Simulation summary

Calculations on MgCr₂Ir₃ intermetallic (space group P4/mmm) with r2SCAN yield a plasma frequency of 4.27 eV, a rms Fermi velocity of 3.92 ×10⁵ m/s, a resistivity times mean free path of 12.5 ×10⁻¹⁶ Ω m², a lowest plasma frequency of 2.40 eV, a highest plasma frequency of 4.94 eV and a resistivity times mean free path along best axis of 9.68 ×10⁻¹⁶ Ω m².

With r2SCAN, we obtain for VWFe₂ intermetallic (space group P4/mmm) a plasma frequency of 4.43 eV, a rms Fermi velocity of 3.58 ×10⁵ m/s, a resistivity times mean free path of 10.4 ×10⁻¹⁶ Ω m², a lowest plasma frequency of 3.90 eV, a highest plasma frequency of 4.67 eV and a resistivity times mean free path along best axis of 9.49 ×10⁻¹⁶ Ω m².

Calculations on YGa₃ intermetallic (space group R3̄m) with r2SCAN yield a plasma frequency of 3.66 eV, a rms Fermi velocity of 6.04 ×10⁵ m/s, a resistivity times mean free path of 24.8 ×10⁻¹⁶ Ω m², a lowest plasma frequency of 3.32 eV, a highest plasma frequency of 4.26 eV and a resistivity times mean free path along best axis of 20.1 ×10⁻¹⁶ Ω m².

Calculations on Zn₆Ga₁₂Sn intermetallic (space group R3̄m) with r2SCAN yield a plasma frequency of 6.06 eV, a rms Fermi velocity of 8.46 ×10⁵ m/s, a resistivity times mean free path of 12.1 ×10⁻¹⁶ Ω m², a lowest plasma frequency of 6.05 eV, a highest plasma frequency of 6.08 eV and a resistivity times mean free path along best axis of 11.6 ×10⁻¹⁶ Ω m².

Calculations on Zr₃Ni₂ intermetallic (space group Immm) with r2SCAN yield a plasma frequency of 3.76 eV, a rms Fermi velocity of 3.42 ×10⁵ m/s, a resistivity times mean free path of 12.6 ×10⁻¹⁶ Ω m², a lowest plasma frequency of 2.99 eV, a highest plasma frequency of 4.52 eV and a resistivity times mean free path along best axis of 9.03 ×10⁻¹⁶ Ω m².

Calculations on Fe₄Co₈Ga₃Ge (iron cobalt gallium germanide) (space group R3̄m) with r2SCAN yield a plasma frequency of 5.44 eV, a rms Fermi velocity of 7.12 ×10⁵ m/s, a resistivity times mean free path of 13.5 ×10⁻¹⁶ Ω m², a lowest plasma frequency of 5.21 eV, a highest plasma frequency of 5.56 eV and a resistivity times mean free path along best axis of 12.7 ×10⁻¹⁶ Ω m².

With r2SCAN, we obtain for AcAlIO₆ (space group P312) a plasma frequency of 0.56 eV, a rms Fermi velocity of 1.40 ×10⁵ m/s, a resistivity times mean free path of 288 ×10⁻¹⁶ Ω m², a lowest plasma frequency of 0.54 eV, a highest plasma frequency of 0.57 eV and a resistivity times mean free path along best axis of 284 ×10⁻¹⁶ Ω m².

Calculations on YSc₅Pt₆ intermetallic (space group Cmmm) with r2SCAN yield a plasma frequency of 6.24 eV, a rms Fermi velocity of 7.11 ×10⁵ m/s, a resistivity times mean free path of 9.25 ×10⁻¹⁶ Ω m², a lowest plasma frequency of 6.11 eV, a highest plasma frequency of 6.43 eV and a resistivity times mean free path along best axis of 8.88 ×10⁻¹⁶ Ω m².

Calculations on Ca2NiRhSn2 (space group Pmc21) with r2SCAN yield a plasma frequency of 3.10 eV, a rms Fermi velocity of 3.98 ×10⁵ m/s, a resistivity times mean free path of 21.8 ×10⁻¹⁶ Ω m², a lowest plasma frequency of 2.54 eV, a highest plasma frequency of 3.97 eV and a resistivity times mean free path along best axis of 14.3 ×10⁻¹⁶ Ω m².

With r2SCAN, we obtain for Tl₂Ra₃O₆ (thallium radium oxide) (space group I4/mmm) a plasma frequency of 0.98 eV, a rms Fermi velocity of 2.89 ×10⁵ m/s, a resistivity times mean free path of 176 ×10⁻¹⁶ Ω m², a lowest plasma frequency of 0.53 eV, a highest plasma frequency of 1.14 eV and a resistivity times mean free path along best axis of 128 ×10⁻¹⁶ Ω m².

With r2SCAN, we obtain for Sc₃IrZn₃Ge₂ (scandium iridium zinc germanide) (space group P6̄2m) a plasma frequency of 3.13 eV, a rms Fermi velocity of 3.65 ×10⁵ m/s, a resistivity times mean free path of 20.2 ×10⁻¹⁶ Ω m², a lowest plasma frequency of 3.10 eV, a highest plasma frequency of 3.18 eV and a resistivity times mean free path along best axis of 19.8 ×10⁻¹⁶ Ω m².

With r2SCAN, we obtain for BaSr (space group P63/mmc) a plasma frequency of 1.66 eV, a rms Fermi velocity of 2.96 ×10⁵ m/s, a resistivity times mean free path of 54.9 ×10⁻¹⁶ Ω m², a lowest plasma frequency of 0.45 eV, a highest plasma frequency of 2.00 eV and a resistivity times mean free path along best axis of 37.7 ×10⁻¹⁶ Ω m².

With r2SCAN, we obtain for SrNiAl4Si2 (space group P4/mmm) a plasma frequency of 3.50 eV, a rms Fermi velocity of 6.52 ×10⁵ m/s, a resistivity times mean free path of 28.1 ×10⁻¹⁶ Ω m², a lowest plasma frequency of 3.09 eV, a highest plasma frequency of 3.69 eV and a resistivity times mean free path along best axis of 26.6 ×10⁻¹⁶ Ω m².

With r2SCAN, we obtain for BaFe₃Ge₂ (barium iron germanide) (space group P6₃/mmc) a plasma frequency of 3.32 eV, a rms Fermi velocity of 3.56 ×10⁵ m/s, a resistivity times mean free path of 18.5 ×10⁻¹⁶ Ω m², a lowest plasma frequency of 1.22 eV, a highest plasma frequency of 3.97 eV and a resistivity times mean free path along best axis of 13.3 ×10⁻¹⁶ Ω m².

With r2SCAN, we obtain for TiRhIr₂ intermetallic (space group P4/mmm) a plasma frequency of 6.05 eV, a rms Fermi velocity of 5.35 ×10⁵ m/s, a resistivity times mean free path of 7.76 ×10⁻¹⁶ Ω m², a lowest plasma frequency of 5.58 eV, a highest plasma frequency of 6.28 eV and a resistivity times mean free path along best axis of 7.29 ×10⁻¹⁶ Ω m².

With r2SCAN, we obtain for Sc₈Ru₂Au intermetallic (space group Imm2) a plasma frequency of 1.65 eV, a rms Fermi velocity of 1.81 ×10⁵ m/s, a resistivity times mean free path of 36.0 ×10⁻¹⁶ Ω m², a lowest plasma frequency of 1.08 eV, a highest plasma frequency of 2.33 eV and a resistivity times mean free path along best axis of 19.1 ×10⁻¹⁶ Ω m².

Calculations on HoRu₄B₄ (holmium ruthenium boride) (space group I4₁/acd) with r2SCAN yield a plasma frequency of 2.19 eV, a rms Fermi velocity of 1.61 ×10⁵ m/s, a resistivity times mean free path of 17.8 ×10⁻¹⁶ Ω m², a lowest plasma frequency of 1.81 eV, a highest plasma frequency of 2.35 eV and a resistivity times mean free path along best axis of 15.6 ×10⁻¹⁶ Ω m².

Calculations on Mg₄ScNb₃N₈ (magnesium scandium niobium nitride) (space group R3̄m) with r2SCAN yield a plasma frequency of 3.79 eV, a rms Fermi velocity of 5.01 ×10⁵ m/s, a resistivity times mean free path of 18.0 ×10⁻¹⁶ Ω m², a lowest plasma frequency of 2.71 eV, a highest plasma frequency of 4.23 eV and a resistivity times mean free path along best axis of 14.7 ×10⁻¹⁶ Ω m².

Calculations on SrMg2Zn4 (space group I4/mmm) with r2SCAN yield a plasma frequency of 4.90 eV, a rms Fermi velocity of 8.90 ×10⁵ m/s, a resistivity times mean free path of 19.0 ×10⁻¹⁶ Ω m², a lowest plasma frequency of 4.78 eV, a highest plasma frequency of 5.12 eV and a resistivity times mean free path along best axis of 17.7 ×10⁻¹⁶ Ω m².

With r2SCAN, we obtain for SrMg₉Zn₂ intermetallic (space group I4₁/amd) a plasma frequency of 3.26 eV, a rms Fermi velocity of 5.12 ×10⁵ m/s, a resistivity times mean free path of 26.3 ×10⁻¹⁶ Ω m², a lowest plasma frequency of 2.98 eV, a highest plasma frequency of 3.39 eV and a resistivity times mean free path along best axis of 25.5 ×10⁻¹⁶ Ω m².

With r2SCAN, we obtain for SrZn3Ge2 (space group C2/m) a plasma frequency of 2.95 eV, a rms Fermi velocity of 6.14 ×10⁵ m/s, a resistivity times mean free path of 37.8 ×10⁻¹⁶ Ω m², a lowest plasma frequency of 1.91 eV, a highest plasma frequency of 3.70 eV and a resistivity times mean free path along best axis of 26.0 ×10⁻¹⁶ Ω m².

Calculations on FeNbMo₂Se₈ (iron niobium molybdenum selenide) (space group Pmm2) with r²SCAN+rVV10 yield a plasma frequency of 0.93 eV, a rms Fermi velocity of 2.25 ×10⁵ m/s, a resistivity times mean free path of 137 ×10⁻¹⁶ Ω m², a lowest plasma frequency of 0.57 eV, a highest plasma frequency of 1.21 eV and a resistivity times mean free path along best axis of 97.1 ×10⁻¹⁶ Ω m².

Calculations on Sc₂Zn₁₆In intermetallic (space group R3m) with r2SCAN yield a plasma frequency of 4.24 eV, a rms Fermi velocity of 7.11 ×10⁵ m/s, a resistivity times mean free path of 20.6 ×10⁻¹⁶ Ω m², a lowest plasma frequency of 4.11 eV, a highest plasma frequency of 4.47 eV and a resistivity times mean free path along best axis of 19.2 ×10⁻¹⁶ Ω m².

Calculations on Sc₇Ir₂Te₂ (scandium iridium telluride) (space group Imm2) with r2SCAN yield a plasma frequency of 1.40 eV, a rms Fermi velocity of 1.76 ×10⁵ m/s, a resistivity times mean free path of 48.3 ×10⁻¹⁶ Ω m², a lowest plasma frequency of 0.62 eV, a highest plasma frequency of 2.05 eV and a resistivity times mean free path along best axis of 24.0 ×10⁻¹⁶ Ω m².